Calculated properties

| Formula | Symmetry | Functional | Result |
|---|---|---|---|
| MnNi4 | I4/m | r2SCAN | cell volume (10 atoms) 111.1 Å³; volume per atom 11.11 Å³ |
| Rb2Na3(N3)5 | P-1 | r2SCAN | cell volume (20 atoms) 339.0 Å³ |
| Ge$_{7}$C | No. 215 | MACE-MPA-0 (machine-learned potential) | cell volume (Z = 1) 159.3 Å³ |
| HfTiGe$_{2}$Si$_{2}$ | No. 22 | PBEsol | cell volume 375.1 Å³; number of formula units Z 4 |